Calculated properties

| compound | space group | case | theory | remark | result |
|---|---|---|---|---|---|
| sulvanite Cu3NbSe4 | P-43m | - | PET-OMAD-S (machine-learned potential) | - | incompressibility 37 GPa |
| Li2CaGe | Fm-3m | - | r²SCAN | - | density ρ 2.94 g/cm3; signed distance to the hull of all other phases (positive above) 29 meV/atom; E_coh per atom 2.77 eV/atom |
| AlScIn2N4 | I-4m2 | - | GGA-PBEsol | - | computed minimum direct band gap 1.188 eV |
| InTm2 | P6_3/mmc | - | r²SCAN | 4f moments left out; the magnetic order is undecided | magnetization M 0.20 μB per atom |
| perovskite F3KZn | Pm-3m | - | LDA | - | minimum optical phonon frequency ω_min at the Γ point (imaginary modes negative) 128.9 1/cm |
| Cs3O4Sb | I-43m | - | HSE06 | - | computed VBM–CBM gap 4.61 eV |
| B2Ir2Zn | I4/mmm | -3.6% (001) biaxial strain | GGA-PBE | - | computed VBM–CBM gap 0.00 eV |
| purple plague (Al2Au) | Fm-3m | wavelength: 633, thickness: 10 | GGA-PBEsol | - | color coordinate a* 13; CIE b* -28; CIE 1976 a,b chroma 31; solar absorptivity of a planar surface 31 %; daylight transmittance at a film thickness of 10 nm 56 %; hyperbolic bandwidth 0.00 eV |